Pd9Zn2In (space group P4/mmm) by r2SCAN meta-GGA -> energy above the convex hull 50 meV/atom, cohesive energy 3.88 eV per atom, density of states at the Fermi level 0.93 per eV per atom, unrenormalized Sommerfeld coefficient γ_0 26.3 mJ/(mol K²), crystal density 11.09 g/cc
titanium ditelluride (TiTe2) (space group Fd3̄m) by PET-OMAD-S (machine-learned potential) -> lowest q = 0 optical phonon frequency ν_opt (minus sign if imaginary) 71.42 cm^-1, average linear thermal expansion coefficient at room temperature 14.97 ×10⁻⁶ K⁻¹, Grüneisen constant γ at room temperature 1.249, C_p(300 K) 73.20 J/(mol K), third-law entropy at 298.15 K 121.14 J/(mol K)
Tl₂CrBr₄ (space group I4/mmm) by r2SCAN+U+rVV10 -> energy above the convex hull 36 meV/atom, density of states at the Fermi level 0.11 per eV per atom, unrenormalized Sommerfeld coefficient γ_0 1.75 mJ/(mol K²), crystal density 5.90 g/cc, formation energy with SOC -0.874 eV per atom
KIrP (space group P4/nmm) by r2SCAN+rVV10 -> energy above the convex hull 6 meV/atom, cohesive energy 4.62 eV per atom, density of states at the Fermi level 0.47 per eV per atom, unrenormalized Sommerfeld coefficient γ_0 3.30 mJ/(mol K²), crystal density 5.44 g/cc, formation energy with SOC -0.580 eV per atom
Pt₄GaSi (space group P4/mmm) by r2SCAN meta-GGA -> energy above the convex hull 0.0 meV/atom, cohesive energy 5.74 eV per atom, density of states at the Fermi level 0.14 per eV per atom, unrenormalized Sommerfeld coefficient γ_0 1.92 mJ/(mol K²), crystal density 15.35 g/cc, formation energy with SOC -0.662 eV per atom
La₂GeTe (space group Pmmn) by r2SCAN+rVV10 -> energy above the convex hull 18 meV/atom, cohesive energy 5.23 eV per atom, density of states at the Fermi level 0.09 per eV per atom, unrenormalized Sommerfeld coefficient γ_0 0.88 mJ/(mol K²), crystal density 6.10 g/cc, formation energy with SOC -1.475 eV per atom
SrRuN₃ (space group P2/m) by r2SCAN meta-GGA -> energy above the convex hull 60 meV/atom, cohesive energy 4.83 eV per atom, density of states at the Fermi level 0.34 per eV per atom, unrenormalized Sommerfeld coefficient γ_0 3.95 mJ/(mol K²), crystal density 5.24 g/cc
Li₃SrMnN₃ (space group R3̄) by r2SCAN meta-GGA -> S_vib(50 K) 5.6 J/(mol K), S_vib(100 K) 27.2 J/(mol K), S_vib(200 K) 84.0 J/(mol K), S_vib(298 K) 136.8 J/(mol K), S_vib(600 K) 254.4 J/(mol K), S_vib(1000 K) 351.2 J/(mol K)
amorphous Al37Ta35Hf28 oxide by r2SCAN+rVV10 (remark: a learned potential made the glass) -> vibrational entropy at room temperature 2.18 k_B per atom, zero-point energy per atom 76.9 meV/atom
K₂MnU₂Te₆ (space group C2/m) by r2SCAN+rVV10 -> energy above the convex hull 59 meV/atom, cohesive energy 3.95 eV per atom, density of states at the Fermi level 0.18 per eV per atom, unrenormalized Sommerfeld coefficient γ_0 4.5 mJ/(mol K²), crystal density 5.66 g/cc, formation energy with SOC -1.008 eV per atom
Cu₂AuSi (space group Pmmm) by r2SCAN meta-GGA -> energy above the convex hull 98 meV/atom, cohesive energy 3.93 eV per atom, density of states at the Fermi level 0.30 per eV per atom, unrenormalized Sommerfeld coefficient γ_0 2.88 mJ/(mol K²), crystal density 10.85 g/cc, formation energy with SOC 0.031 eV per atom
GaSiCN (space group P3m1) by PET-OMAD-S (machine-learned potential) -> lowest q = 0 optical phonon frequency ν_opt (minus sign if imaginary) 188.9 cm^-1, average linear thermal expansion coefficient at room temperature 2.692 ×10⁻⁶ K⁻¹, CTE perpendicular to c at room temperature 2.447 ×10⁻⁶ K⁻¹, linear expansion coefficient α_∥c at room temperature 3.180 ×10⁻⁶ K⁻¹, Grüneisen constant γ at room temperature 0.663, C_p(300 K) 63.12 J/(mol K)
Ba3Fe2RuO9 (space group P63mc) by r2SCAN+U -> energy above the convex hull 0.0 meV/atom, density of states at the Fermi level 0.38 per eV per atom, unrenormalized Sommerfeld coefficient γ_0 13.5 mJ/(mol K²), crystal density 6.34 g/cc
Ti₄NbFe₅ (space group P4/mmm) by r2SCAN meta-GGA -> energy above the convex hull 50 meV/atom, cohesive energy 5.00 eV per atom, density of states at the Fermi level 0.40 per eV per atom, unrenormalized Sommerfeld coefficient γ_0 9.3 mJ/(mol K²), crystal density 7.14 g/cc
Hf₂B₂N (space group R3̄m) by r2SCAN, quasi-harmonic to first order, at constant pressure, with the electrons' part, if any -> C_P (r²SCAN, T = 300 K) 90.0 J/(mol K)
SrLaPd₄Ge₄ (space group P4/mmm) by r2SCAN meta-GGA -> energy above the convex hull 4 meV/atom, cohesive energy 4.57 eV per atom, density of states at the Fermi level 0.50 per eV per atom, unrenormalized Sommerfeld coefficient γ_0 11.8 mJ/(mol K²), crystal density 7.96 g/cc